| formula | space group | functional | result |
|---|---|---|---|
| SrFeF<sub>4</sub> | I4/mcm | r2SCAN+U | unit cell volume 353.8 Å³; number of formula units Z 4 |
| LuZrN<sub>2</sub> | P4/mmm | rMS-RPBEl | unit cell volume 50.88 Å³; number of atoms in the cell 4 |
| V2AlO | P63/mmc | PBEsol | unit cell volume 89.22 Å³; number of atoms in the cell 8 |
| Mo<sub>3</sub>NiB<sub>3</sub> | Cmcm | r²SCAN | unit cell volume (Z = 4) 287.0 Å³; volume per atom 10.25 Å³ |
| TiVN<sub>2</sub> | Pmm2 | r²SCAN | unit cell volume 36.58 Å³; number of formula units Z 1 |
| MoFe2AuN | P4/mmm | PET-OMat-S (machine-learned potential) | unit cell volume 63.49 Å³; number of formula units Z 1 |
| Na<sub>4</sub>P<sub>2</sub>Se<sub>6</sub> | C2/m | r2SCAN+rVV10 | unit cell volume 606.7 Å³; number of formula units Z 2; volume per atom 25.28 Å³ |
| RbB<sub>2</sub>F<sub>7</sub> | P1 | r2SCAN+rVV10 | unit cell volume (10 atoms) 146.3 Å³ |
| KLiS | P4/nmm | HSEsol | unit cell volume (6 atoms) 125.3 Å³; volume per atom 20.88 Å³ |
| TiPd<sub>3</sub> | Pmmn | r²SCAN | unit cell volume 119.1 Å³; number of atoms in the cell 8 |
| Th<sub>4</sub>Pa<sub>3</sub>Ru<sub>3</sub> | P6<sub>3</sub>mc | r²SCAN | unit cell volume 510.8 Å³; number of atoms in the cell 20 |
| Cd3ZnSn2O8 | Pm | SevenNet-l3i5 (machine-learned potential) | unit cell volume 179.9 Å³; number of atoms in the cell 14 |
| SnNb2O6 | R3m | r²SCAN | unit cell volume (hexagonal axes, Z = 9) 1124 Å³; volume per atom 13.88 Å³ |
| hexagonal GaN | - | r²SCAN | unit cell volume (Z = 2) 46.76 Å³ |
| Co<sub>2</sub>CuPtNi<sub>3</sub> | P-1 | r²SCAN | unit cell volume 161.5 Å³; number of formula units Z 2 |
| Bi<sub>3</sub>Mn<sub>2</sub>FeO<sub>9</sub> | C2/m | PBE+U | unit cell volume 760.8 Å³; number of formula units Z 4; volume per atom 12.68 Å³ |